Simulation summary

| crystal | space group | method | heat capacity at constant volume (50 K) [J/(mol K)] | heat capacity at constant volume (100 K) [J/(mol K)] | heat capacity at constant volume (200 K) [J/(mol K)] | heat capacity at constant volume (298 K) [J/(mol K)] | heat capacity at constant volume (600 K) [J/(mol K)] | heat capacity at constant volume (1000 K) [J/(mol K)] |
|---|---|---|---|---|---|---|---|---|
| barium tetraborate (BaB4O7) | Pmn21, #31 | r2SCAN | 14 | 43 | 104 | 156 | 242 | 276 |
| IrN2 | P21/c | r2SCAN | 3.6 | 13.8 | 30.6 | 44.7 | 64.2 | 70.5 |